When Ra2CuO2Cl in R-3m is calculated with r2SCAN+rVV10, the E_hull is 0.0 meV/atom, the cohesive energy is 4.68 eV atom⁻¹, the mass density is 6.05 g cm⁻³ and the SOC-corrected formation energy is -2.262 eV atom⁻¹. When orthorhombic cesium potassium platinum phosphide CsKPtP₂ in No. 63 is calculated with r2SCAN+rVV10, the E_hull is 0.0 meV/atom, the cohesive energy is 3.67 eV atom⁻¹, the mass density is 5.15 g cm⁻³ and the SOC-corrected formation energy is -0.669 eV atom⁻¹. When orthorhombic Ag₇S₂BrCl₂ in No. 44 is calculated with r2SCAN, the E_hull is 63 meV/atom, the cohesive energy is 2.79 eV atom⁻¹ and the mass density is 5.70 g cm⁻³. When SiO2 in C2/m is calculated with r2SCAN, the E_hull is 21 meV/atom, the cohesive energy is 6.45 eV atom⁻¹ and the mass density is 1.76 g cm⁻³. In experiments on SiO2 (phase not stated), the cohesive energy is 445.8 kcal/mol (crystalline). In experiments on SiO2 (γ-tridymite (orthorhombic)), the density is 2.26 g/cm³ (293 K). When monoclinic C₄H₆NiS₆ in No. 14 is calculated with r2SCAN+rVV10, the E_hull is 114 meV/atom, the cohesive energy is 4.09 eV atom⁻¹ and the mass density is 2.07 g cm⁻³. We ran r2SCAN+rVV10 on monoclinic sodium thallium zinc bromide NaTlZn₂Br₆ in No. 15 and found that its E_hull is 47 meV/atom, its cohesive energy is 2.69 eV atom⁻¹, its mass density is 4.40 g cm⁻³ and its SOC-corrected formation energy is -1.099 eV atom⁻¹. When triclinic CrV(PO₄)₂F₂ in No. 2 is calculated with r2SCAN+U, the E_hull is 49 meV/atom and the mass density is 3.36 g cm⁻³. When hexagonal Li₁₀N₃At in No. 187 is calculated with r2SCAN, the E_hull is 0.0 meV/atom, the mass density is 2.81 g cm⁻³ and the SOC-corrected formation energy is -0.549 eV atom⁻¹. We ran r2SCAN+rVV10 on monoclinic C₅H₄Br₂S₄ in No. 14 and found that its E_hull is 208 meV/atom, its cohesive energy is 4.12 eV atom⁻¹ and its mass density is 2.38 g cm⁻³. We ran r2SCAN+rVV10 on rhombohedral mercury scandium bromide HgScBr₃ in No. 148 and found that its E_hull is 94 meV/atom, its cohesive energy is 3.35 eV atom⁻¹, its mass density is 4.67 g cm⁻³ and its SOC-corrected formation energy is -1.448 eV atom⁻¹. When orthorhombic barium chromium oxide BaCrO₃ in No. 20 is calculated with r2SCAN+U, the E_hull is 58 meV/atom and the mass density is 6.18 g cm⁻³. We ran r2SCAN+rVV10 on monoclinic Tl₂OsI₂Br₄ in No. 12 and found that its E_hull is 18 meV/atom, its cohesive energy is 2.95 eV atom⁻¹, its mass density is 6.86 g cm⁻³ and its SOC-corrected formation energy is -0.462 eV atom⁻¹. When Ba7Ag(BO3)6 in P-1 is calculated with r2SCAN, the E_hull is 13 meV/atom, the cohesive energy is 6.01 eV atom⁻¹ and the mass density is 4.92 g cm⁻³. When monoclinic C₄H₁₂N₁₄O₂ in No. 14 is calculated with r2SCAN+rVV10, the E_hull is 236 meV/atom, the cohesive energy is 4.25 eV atom⁻¹ and the mass density is 1.72 g cm⁻³. When Gd2RuO6 in C2/c is calculated with r2SCAN, the E_hull is 15 meV/atom, the cohesive energy is 6.04 eV atom⁻¹ and the mass density is 7.18 g cm⁻³. When trigonal lead chromium rhenium oxide PbCrReO₆ in No. 149 is calculated with r2SCAN+U, the E_hull is 44 meV/atom, the mass density is 7.43 g cm⁻³ and the SOC-corrected formation energy is -1.848 eV atom⁻¹. We ran r2SCAN+U+rVV10 on monoclinic rubidium cobalt scandium chloride RbCo₂ScCl₈ in No. 12 and found that its E_hull is 81 meV/atom and its mass density is 2.74 g cm⁻³. We ran r2SCAN+rVV10 on rhombohedral C₈H₁₈F₆O₆P₂S₂ in No. 166 and found that its E_hull is 279 meV/atom, its cohesive energy is 4.08 eV atom⁻¹ and its mass density is 1.81 g cm⁻³. We ran r2SCAN+rVV10 on triclinic KUH₂Br₈ in No. 2 and found that its E_hull is 3 meV/atom, its cohesive energy is 3.09 eV atom⁻¹, its mass density is 4.00 g cm⁻³ and its SOC-corrected formation energy is -1.149 eV atom⁻¹. When monoclinic lithium indium molybdate (LiInMo₂O₈) in No. 15 is calculated with r2SCAN, the E_hull is 0.0 meV/atom, the cohesive energy is 5.29 eV atom⁻¹ and the mass density is 5.35 g cm⁻³. As measured, LiInMo2O8 (phase not stated) has a density of 4.21 g/cm³ (single crystal). When monoclinic strontium plutonium sulfide SrPu₄S₈ in No. 12 is calculated with r2SCAN+rVV10, the E_hull is 114 meV/atom, the cohesive energy is 5.13 eV atom⁻¹, the mass density is 5.64 g cm⁻³ and the SOC-corrected formation energy is -1.961 eV atom⁻¹. When orthorhombic potassium yttrium zinc telluride KYZnTe₃ in No. 63 is calculated with r2SCAN+rVV10, the E_hull is 15 meV/atom, the cohesive energy is 3.68 eV atom⁻¹, the mass density is 4.92 g cm⁻³ and the SOC-corrected formation energy is -1.265 eV atom⁻¹. We ran r2SCAN+rVV10 on C14H8F6N2 in P21/c and found that its E_hull is 324 meV/atom, its cohesive energy is 5.14 eV atom⁻¹ and its mass density is 1.75 g cm⁻³. When tetragonal cesium gold bromide Cs₂AuBr₄ in No. 123 is calculated with r2SCAN+rVV10, the E_hull is 76 meV/atom, the cohesive energy is 2.86 eV atom⁻¹, the mass density is 4.50 g cm⁻³ and the SOC-corrected formation energy is -1.240 eV atom⁻¹.